Ti4RuAg (P4/mmm) was studied in DFT-PBEsol, where its conventional cell volume (6 atoms) equals 94.68 Å³.
SnPbK2Te4 (I-42m) was studied in r²SCAN+rVV10, where its conventional cell volume equals 566.4 Å³, its number of formula units Z equals 2 and its volume per atom equals 35.40 Å³.
Within DFT (r2SCAN), Ta4LaO12 (Im-3m) is found to have a conventional cell volume of 489.6 Å³, a number of formula units Z of 2 and a volume per atom of 14.40 Å³.
Within PET-OMat-S (machine-learned potential), SnHfO4 (C2/m) is found to have a conventional cell volume of 351.9 Å³, a number of atoms in the cell of 24 and a volume per atom of 14.66 Å³.